DFT results

- melt-quenched amorphous Ga<sub>0.13</sub>As<sub>0.21</sub>Te<sub>0.66</sub>: a learned potential ρ 5.366 g/cm³, number density 29.645 atoms/nm³, mean coordination number ⟨r⟩ 2.650